Computed values

Within an independent-particle absorption spectrum (r²SCAN, shifted to G0W0's gap), Al2SrSe4 (No. 66) is found to have a birefringence at a wavelength of 230 nm of 0.299, an index of refraction at 230 nm of 3.35 and a computed absorption onset offset E_onset − E_g of 0.12 eV.